Simulation summary

At the DFT (PBEsol) level, MgSc4Al5 (P4/mmm) shows a unit cell volume (Z = 1) of 188.1 Å³ and a volume per atom of 18.81 Å³.

At the DFT (r2SCAN) level, Co2Sn3 (P63/mmc) shows a unit cell volume of 183.1 Å³ and a number of formula units Z of 2.

According to r²SCAN+rVV10, TiNbC2 (Pmm2) has a volume of the unit cell of 44.69 Å³, a number of formula units Z of 1 and a volume per atom of 11.17 Å³.

At the DFT (r2SCAN) level, MgZn5N4 (C2) shows a unit cell volume of 226.4 Å³ and a number of formula units Z of 2.